Simulation summary

[r2SCAN] WNi14Ga (space group P4/mmm): shortest Ni–Ni bond length = 2.46 Å, first-neighbor distance r(Ni–Ga) = 2.50 Å, first-neighbor distance r(W–Ni) = 2.50 Å
[r2SCAN] Y2NbIr4Si3 (space group P-4m2): absorption cross section per particle volume (C_abs/V) for a small sphere immersed in water, 400 to 700 nm = 11 μm²/μm³, absorption cross section per particle volume (C_abs/V) for a small sphere immersed in water, 700 to 1350 nm = 5.3 μm²/μm³
[r2SCAN] CrRh4Zn3 (space group Pmmm): cell volume per atom = 13 Å³ per atom
[r2SCAN] Nb2Se (space group C2/m): upper limit of the phonon spectrum = 259 1/cm, ⟨ωph⟩ = 172 1/cm, θD (from mean phonon frequency) = 330 K, largest frequency gap in the phonon band structure = 0 1/cm, zero-point vibrational energy = 32.0 meV/atom, isochoric specific heat capacity (298 K) = 0.266 J/(g K)